## NbPdSi (Imma, #74)
r2SCAN results
unit cell volume (12 atoms): 177.8 Å³

## Cs3CdH5 (I4/mcm, #140)
mBEEF results
unit cell volume: 975.3 Å³
number of atoms in the cell: 36

## LiCa4InAs4 (P21)
r2SCAN results
unit cell volume (Z = 2): 502.0 Å³
volume per atom: 25.10 Å³

## Be2LaYO5 (Cc, #9)
SevenNet-l3i5 (machine-learned potential) results
unit cell volume: 398.6 Å³
number of atoms in the cell: 36

## La2Au4Ge3Sb (P-4m2, #115)
r2SCAN results
unit cell volume (Z = 1): 221.5 Å³

## HfO2 (P42/nmc)
PET-OMAD-S (machine-learned potential) results
unit cell volume: 65.20 Å³
number of atoms in the cell: 6

## La2FeSb4 (P-4m2, #115)
r2SCAN results
unit cell volume: 200.5 Å³
number of formula units Z: 1
volume per atom: 28.65 Å³

## ordered In0.25Al0.25Ga0.5As (I-4, #82)
PET-OMat-S (machine-learned potential) results
unit cell volume (16 atoms): 401.3 Å³

## Li3PmY2S6 (C2/m)
r2SCAN results
unit cell volume: 501.6 Å³
number of atoms in the cell: 24

## BaCuH3 (I4/mcm, #140)
r2SCAN results
unit cell volume: 245.8 Å³
number of atoms in the cell: 20
volume per atom: 12.29 Å³

## AlGaTe5 (I-4, #82)
PET-OMat-S (machine-learned potential) results
unit cell volume (Z = 2): 477.7 Å³

## ZrCoGe2Si2 (C2, #5)
MACE-MPA-0 (machine-learned potential) results
unit cell volume (12 atoms): 187.4 Å³

## WTiO4 (Pmmm, #47)
r2SCAN results
unit cell volume: 130.9 Å³
number of atoms in the cell: 12

## Na3BN2 (P2_1/c, #14)
r2SCAN results
unit cell volume: 324.0 Å³
number of atoms in the cell: 24

## CdGeTeO6 (P312, #149)
MACE-MPA-0 (machine-learned potential) results
unit cell volume (Z = 1): 112.6 Å³

## TaNb2Mo3 (P4/mmm)
r²SCAN+SOC results
unit cell volume (Z = 1): 99.96 Å³

## CsTiCl3 (C2/m)
r²SCAN+U results
unit cell volume: 585.4 Å³
number of atoms in the cell: 20
volume per atom: 29.27 Å³

## MoCu5 (R32)
EAM (force field) results
unit cell volume (hexagonal axes): 231.0 Å³
number of formula units Z: 3
volume per atom: 12.84 Å³

## Zn4STe3 (Cm, #8)
optB88-vdW results
unit cell volume: 424.8 Å³
number of formula units Z: 2

## LaCrIr (P2_1, #4)
PBE results
unit cell volume (Z = 4): 275.5 Å³

## GdAg2 (I4/mmm, #139)
AM05 results
unit cell volume (6 atoms): 126.6 Å³

## cubic ye'elimite (Ca4Al6O12(SO4))
r2SCAN results
unit cell volume: 811.6 Å³
number of atoms in the cell: 54

## Sc2NiZn (P4/mmm, #123)
r2SCAN results
unit cell volume: 68.10 Å³
number of formula units Z: 1

## HfTiNbGa (P4mm, #99)
PBEsol results
unit cell volume (4 atoms): 69.49 Å³